First-principles data

| crystal | space group | method | remark | result | observed |
|---|---|---|---|---|---|
| In0.43Ge0.22Sn0.19Si0.16O1.785 glass | - | r²SCAN+rVV10 | a learned potential made the glass | density ρ 5.54 g/cc | - |
| BaN4WZr | I-4 | r²SCAN | - | density ρ 5.33 g/cc; E_hull (compound itself excluded from the hull) 21 meV atom⁻¹; atomisation energy per atom 6.15 eV/atom | - |
| Si0.58Sr0.35Ba0.07O1.58 glass | - | r²SCAN+rVV10 | a learned potential made the glass | density ρ 3.45 g/cc | - |
| Si0.09As0.43Te0.48 glass | - | a learned potential | - | density ρ 5.012 g/cc; number density 31.442 atoms/nm³; average CN 2.692 | - |
| Ni45Ag14Ge16 | P-3 | r²SCAN | - | density ρ 9.53 g/cc; E_hull (compound itself excluded from the hull) 41 meV atom⁻¹; atomisation energy per atom 4.31 eV/atom; electronic density of states at the Fermi level N(EF) 0.49 per eV per atom | - |
| Zn0.74Hf0.15Sn0.11O1.26 glass | - | r²SCAN+rVV10 | a learned potential made the glass | density ρ 6.598 g/cc; Young's modulus of elasticity 109.777 GPa; mean cation coordination number 4.731; mean nearest-neighbour bond distance 2.021 Å; E_form -2.009 eV/atom | - |
| Zr0.6Ta0.34Si0.06 glass | - | r²SCAN | a learned potential made the glass | density ρ 9.299 g/cc; mean coordination number (MCN) 12.313; mean nearest-neighbour bond distance 3.112 Å; E_form 0.056 eV/atom | - |
| type-II clathrate Ge | Fd-3m | r²SCAN+rVV10 | - | density ρ 4.67 g/cc; atomisation energy per atom 3.99 eV/atom | Ge (diamond, Fd-3m): cohesive energy 3.9 eV per atom; Ge (fcc, Fd-3m): density 5.32 g/cm³ (293 K) |
| BeNb5Si2 | I4/mcm | PBEsol | - | density ρ 7.21 g/cc; E_hull (compound itself excluded from the hull) 65 meV atom⁻¹; electronic density of states at the Fermi level N(EF) 0.72 per eV per atom | - |
| SrGa2Se4 | Cccm | r²SCAN | - | density ρ 4.73 g/cc; E_hull (compound itself excluded from the hull) 6 meV atom⁻¹; atomisation energy per atom 3.75 eV/atom | - |
| WSe3 | P2 | r²SCAN+rVV10 | - | density ρ 6.62 g/cc; E_hull (compound itself excluded from the hull) 49 meV atom⁻¹; atomisation energy per atom 4.54 eV/atom | - |
| Sn0.54Ge0.23In0.23O1.885 glass | - | r²SCAN+rVV10 | a learned potential made the glass | density ρ 6.120 g/cc; Young's modulus of elasticity 104.234 GPa; mean cation coordination number 5.502; mean nearest-neighbour bond distance 2.038 Å; E_form -1.737 eV/atom | - |
| Ga3IrO6 | P21/m | r²SCAN | - | density ρ 7.58 g/cc; E_hull (compound itself excluded from the hull) 88 meV atom⁻¹; atomisation energy per atom 4.96 eV/atom | - |
| In2S2SeTeZn | P1 | r²SCAN | - | density ρ 4.866 g/cc; average nearest-neighbor distance 2.454 Å; lattice parameter along the a axis 5.679 Å; unit-cell edge length b 5.813 Å; cell parameter along the c axis 6.979 Å; mean bond length at the Se site for 3-fold coordination 2.569 Å | - |
| SrV2O2F8 | C2/m | r²SCAN+rVV10 | - | density ρ 3.36 g/cc | - |
| Sb0.17Se0.83 glass | - | r²SCAN+rVV10 | - | density ρ 4.707 g/cc; mean nearest-neighbour bond distance 2.502 Å | - |
| Ag2Ca3Ga9 | Immm | r²SCAN | - | density ρ 5.94 g/cc; E_hull (compound itself excluded from the hull) 1 meV atom⁻¹; atomisation energy per atom 3.11 eV/atom; electronic density of states at the Fermi level N(EF) 0.17 per eV per atom | - |
| Tl2MoCl6 | I4/mmm | r²SCAN+U+rVV10 | - | density ρ 5.09 g/cc | - |
| B24OsTi11 | R-3m | r²SCAN | - | density ρ 5.30 g/cc; E_hull (compound itself excluded from the hull) 55 meV atom⁻¹; atomisation energy per atom 6.77 eV/atom; electronic density of states at the Fermi level N(EF) 0.26 per eV per atom | - |
| amorphous Ti51Al49 oxide | - | r²SCAN+rVV10 | a learned potential made the glass | density ρ 3.67 g/cc | - |
| amorphous Ge27As18Se55 | - | r²SCAN+rVV10 | a learned potential made the glass | density ρ 4.311 g/cc; Young's modulus of elasticity 17.688 GPa; mean coordination number (MCN) 2.703; mean nearest-neighbour bond distance 2.410 Å; E_form -0.133 eV/atom | - |
| TiGeNbTe4 | P-1 | r²SCAN+rVV10 | - | density ρ 6.53 g/cc; E_hull (compound itself excluded from the hull) 41 meV atom⁻¹; atomisation energy per atom 4.27 eV/atom; electronic density of states at the Fermi level N(EF) 0.17 per eV per atom | - |
| Ge0.08Sb0.16Te0.76 glass | - | r²SCAN+rVV10 | a learned potential made the glass | density ρ 5.763 g/cc; Young's modulus of elasticity 21.297 GPa; mean coordination number (MCN) 2.568; mean nearest-neighbour bond distance 2.837 Å; E_form 0.053 eV/atom | - |
| TlGaCl4 | Pnma | r²SCAN+rVV10 | - | density ρ 4.05 g/cc | - |
| Rb2S4Zn3 | Ibam | r²SCAN+rVV10 | - | density ρ 3.90 g/cc; E_hull (compound itself excluded from the hull) -28 meV atom⁻¹; atomisation energy per atom 3.27 eV/atom | - |
| Fe2Ir2SiTi2Zn | P-4m2 | r²SCAN | - | density ρ 11.08 g/cc; E_hull (compound itself excluded from the hull) 75 meV atom⁻¹; atomisation energy per atom 5.46 eV/atom | - |
| HfMgO3 | R3c | HSE06 | - | density ρ 7.325 g/cc; average nearest-neighbor distance 2.036 Å; lattice parameter along the a axis 5.265 Å; cell parameter along the c axis 14.21 Å; mean bond length at the Hf site for 3-fold coordination 2.033 Å | - |
| B6Hf4Mg | P-6m2 | r²SCAN | - | density ρ 9.92 g/cc; atomisation energy per atom 6.70 eV/atom; electronic density of states at the Fermi level N(EF) 0.218 per eV per atom | - |
| AuSbO2 | P21/m | PBEsol | - | density ρ 9.213 g/cc; average nearest-neighbor distance 2.048 Å; lattice parameter along the a axis 6.266 Å; unit-cell edge length b 3.339 Å; cell parameter along the c axis 6.499 Å; ∠(a, c) of the conventional cell 111.6 degrees | - |
| Cu2MoBr6 | C2/m | r²SCAN+rVV10 | - | density ρ 5.21 g/cc; E_hull (compound itself excluded from the hull) 22 meV atom⁻¹; atomisation energy per atom 3.12 eV/atom; electronic density of states at the Fermi level N(EF) 0.54 per eV per atom | - |
| Mg5SnZn4 | P4/mmm | r²SCAN | - | density ρ 4.47 g/cc | - |
| SiBAlOxNy glass (Si:B:Al = 60:30:10, O:N = 83:17) | - | r²SCAN+rVV10 | a learned potential made the glass | density ρ 2.322 g/cc; Young's modulus of elasticity 78.452 GPa; mean cation coordination number 3.677; mean nearest-neighbour bond distance 1.595 Å; E_form -2.479 eV/atom | - |